First-principles data

PBEsol gives intermetallic BaCaZn (P4/nmm) a lowest zone-center optical phonon frequency (negative if imaginary) of 33.19 cm⁻¹, an e-ph resistivity at 300 K (I ∥ ab) of 39.43 μΩ cm, a phonon resistivity ρph parallel to c at T = 300 K of 74.69 μΩ cm, a λep of 0.488 and an electron MFP at 300 K of 4.361 nm. HSE06 gives AuSn₂Sb (gold tin antimonide) (R-3m) (+3% biaxial (0001) strain at constant perpendicular cell length) a lowest zone-center optical phonon frequency (negative if imaginary) of 48.50 cm⁻¹. PBEsol predicts that KIBr₂ (R-3m) has a lowest zone-center optical phonon frequency (negative if imaginary) of 52.74 cm⁻¹, an average electronic part of the relative permittivity of 3.041, a directionally averaged long-wavelength refractive index of 1.744 and an optical birefringence (extraordinary minus ordinary) of 0.682. LDA gives Ge4PbC3 (P3m1) (on the lattice of Ge4SnC3) a lowest zone-center optical phonon frequency (negative if imaginary) of 57.18 cm⁻¹. rVV10 gives solid hydrogen peroxide (HO) (P41212) (+0.8% biaxial strain in the (110) plane) a lowest zone-center optical phonon frequency (negative if imaginary) of 98.36 cm⁻¹. PBEsol predicts that intermetallic Sc₂Ni₉Ga (P4/mmm) has a lowest zone-center optical phonon frequency (negative if imaginary) of 101.5 cm⁻¹. r²SCAN+rVV10 predicts that Zr₂TiSe₃Te₃ (P3m1) has a lowest zone-center optical phonon frequency (negative if imaginary) of 20.57 cm⁻¹. rVV10 predicts that ordered NbOI₀.₅Br₁.₅ (P1) (uniaxial strain ∥ [010]: +1%) has a lowest zone-center optical phonon frequency (negative if imaginary) of 60.94 cm⁻¹.